Calculated properties

Fr3Ca2Cl7 (I4/mmm); r2SCAN+rVV10; 3p orbital population per Cl atom (occupied states) 5.8; VBM-referenced center of mass of the occupied Cl 3p partial DOS -0.82 eV
magnesium zirconium nitride (MgZr3N) (Pmmm, no. 47), under uniaxial strain of -3.6% in the [100] direction; PBEsol (remark: without LO-TO splitting); highest-frequency Γ mode without LO–TO splitting 614 cm⁻¹
BeTe (beryllium telluride) (F-43m, no. 216), free holes; r2SCAN + SOC; highest power factor normalised by the relaxation time at 300 K 5.6 ×10¹⁰ W/(m K² s); highest power factor normalised by the relaxation time at 600 K 16 ×10¹⁰ W/(m K² s); highest power factor normalised by the relaxation time at 900 K 32 ×10¹⁰ W/(m K² s)
Na4TiO4 (P-1); r²SCAN; mean force-constant self-term for Na 63 N/m; mean force-constant self-term for Ti 594 N/m; mean force-constant self-term for O 185 N/m
ScZr3Sb2 (I4mm); r²SCAN; interband contribution to ε2 at 0.5 eV 40; interband contribution to ε2 at 0.75 eV 33; interband contribution to ε2 at 1 eV 31; interband contribution to ε2 at 1.25 eV 27; interband contribution to ε2 at 1.5 eV 23; interband contribution to ε2 at 2 eV 16
AgAlS2 (silver aluminium sulfide) (R-3m, no. 166), (11-20) face, 12.3 Å thick film; PET-OMat-S+D3(BJ) (machine-learned potential); surface energy σ 0.7 J m-2
Ca-Rh-Sn compound CaRh2Sn2 (I4/mmm, no. 139); r²SCAN; shortest Rh–Sn bond length 2.58 angstrom; shortest Ca–Sn bond length 3.42 angstrom
thallium indium molybdenum oxide (TlInMo2O8) (Pnma, no. 62); r²SCAN; effective mass of holes in the a direction 1.1 m0; hole effective mass along the c axis 4.5 m0; mh* along b 6.5 m0
lithium bismuth sulfide (Li7BiS2) (I4_1md, no. 109); r2SCAN+rVV10; mass per unit volume 3.19 g/cm3; E_compound − E_competing phases 48 meV atom⁻¹; cohesive energy per atom 3.11 eV per atom
palladium gold arsenide (Pd2AuAs) (Cmcm, no. 63); r²SCAN; formation energy -0.2 eV per atom
Cu2ZnGeTe3S (Cm, no. 8); SevenNet-0 (machine-learned potential); polycrystalline shear wave velocity 1.449 km/s; Debye temperature derived from elastic moduli 165.6 K
Ca2Ir2ZnIn3 (Cm); r²SCAN; CIE 1976 lightness 78; a* 0.00; CIELAB b* (+ yellow, − blue) 6; C*ab 6
Ti-V-Rh compound Ti5VRh6 (Immm, no. 71); r²SCAN; elastic constant C11 281 GPa; elastic constant C12 151 GPa; elastic constant C13 166 GPa; elastic constant C22 331 GPa; elastic constant C23 162 GPa; elastic constant C33 277 GPa
monoclinic HfO2 (P21/c), Y on Hf's site next to Y on Hf's site; HSE06; pairing energy (Fermi level in the middle of the gap, positive means attraction) -0.19 eV; pairing energy (Fermi level at the conduction band minimum, positive means attraction) -0.19 eV; pairing energy (neutral defects, positive means attraction) 0.34 eV
cesium rubidium copper oxide (CsRb3Cu2O4) (Amm2, no. 38); PBEsol; formation energy -1.0 eV per atom
Ti2V4O9 (P-1); r2SCAN+U; bulk modulus B 207 GPa
titanium tin oxide (TiSn9O20) (C2/m, no. 12), oxygen interstitial; r2SCAN with HSE06 band edges; ZPL energy for electron capture by the +1 charge state 2.38 eV; Franck–Condon shift for electron capture at charge +1 0.97 eV; mean energy of the phonons coupled to electron capture by a center of charge +1 67 meV; lower-bound estimate of the Huang–Rhys parameter S for electron trapping in charge state +1 14.6; classical barrier height Eb for radiationless electron capture at defect charge +1 0.51 eV; PL band maximum ħω_max for radiative capture of a CBM electron in charge state +1 1.41 eV
TiOF (titanium(III) oxyfluoride) (Pmmn, no. 59); r2SCAN+U+rVV10; formation energy -3.4 eV per atom
Na2MoS4 (P21/m); r2SCAN+rVV10 shifted to the HSE06 gap; refractive index n for 589 nm light polarised at 29° to the c axis 2.92; refractive index at 589 nm for light polarized at 11° to a 2.92; refractive index at 589 nm for light polarized along b 3.01
PrAu2Al2 (P4/nmm); r²SCAN; real dielectric function ε1(633 nm) -4.4; dielectric loss factor ε″ at 633 nm wavelength 11
barium neptunium nitride (Ba3Np2N6) (I4/mmm, no. 139); HSE06; theoretical E_gap 0.9 eV
tantalum germanide (Ta2Ge) (I4/mcm, no. 140); r²SCAN; CIE 1976 lightness 77; a* -1; CIELAB b* (+ yellow, − blue) 1; C*ab 1
Ti4GeSi7 (I2_12_12_1, no. 24); r²SCAN; lattice vibrational free energy at 50 K 50 meV atom⁻¹; lattice vibrational free energy at 100 K 49 meV atom⁻¹; lattice vibrational free energy at 200 K 40 meV atom⁻¹; lattice vibrational free energy at 298 K 21 meV atom⁻¹; lattice vibrational free energy at 600 K -74 meV atom⁻¹; lattice vibrational free energy at 1000 K -258 meV atom⁻¹
NbSe3 (niobium triselenide) (P2_1/m, no. 11); PBEsol; superconducting gap Δ 0.092 meV; relative variation of the superconducting energy gap Δ 200 %; λL 140 nm; ξ 570 nm; renormalized Sommerfeld coefficient γ0(1 + λep) 2.5 mJ/(K² mol of formula units); spin-summed density of states at the Fermi energy 0.18 per eV per atom
copper gallium germanide (Cu3GaGe) (Pmmn, no. 59); r²SCAN; CIE 1976 lightness 89; a* -2; CIELAB b* (+ yellow, − blue) 5; C*ab 5
CaTa4O11 (P6322); r²SCAN; Ca RMS displacement per axis at 0 K 0.051 angstrom; Ta RMS displacement per axis at 0 K 0.027 angstrom; O RMS displacement per axis at 0 K 0.055 angstrom
Hf-Ir-Pd-Zn compound HfIrPdZn (F-43m, no. 216); r²SCAN; cell volume per atom 16 A^3/atom
YTa7O19 (yttrium heptatantalate) (P-6c2, no. 188); r²SCAN; cell volume per atom 12 A^3/atom
Mn-Ga compound MnGa (P2_13, no. 198), at 15 gigapascals; HSE06 (remark: without LO-TO splitting); highest-frequency Γ mode without LO–TO splitting 285 cm⁻¹
Cd5SeS4 (R3m, no. 160); r2SCAN+rVV10 shifted to the HSE06 gap; n∞ 2.34; high-frequency dielectric constant 5.49; RI at 589 nm 2.57; optical birefringence (λ → ∞) 0.000; 589 nm birefringence 0.079; threshold energy for direct absorption of 1 per micrometer 1.80 eV
Sr-Ca-Sn compound Sr3CaSn12 (P4/mmm, no. 123); r²SCAN; 4d-projected local density of states at the Fermi level per eV per strontium atom 0.19; 3d-projected local density of states at the Fermi level per eV per calcium atom 0.16; 5s-projected local density of states at the Fermi level per eV per tin atom 0.024; 5p-projected local density of states at the Fermi level per eV per tin atom 0.22
Al2GeTe (I-42d, no. 122); r2SCAN, quasi-harmonic to first order; mean linear thermal expansion coefficient at 300 K from r2SCAN 6.4 ppm/K; mean αL (r²SCAN, 300–1000 K) 7.1 ppm/K; mode-averaged Grüneisen parameter at 300 K calculated with the r²SCAN functional 0.75; αV BT (300 K, r²SCAN) 1.05 MPa/K